Q: What does DFT-r2SCAN give for Sc4InSiC2 (P-6m2)?
A: The shear modulus is 65.3 GPa, the Young's modulus is 160 GPa, the Poisson ratio is 0.23, the density is 4.12 g/cm³, the hydrostatic bulk modulus is 98.7 GPa and the universal anisotropy index is 0.19.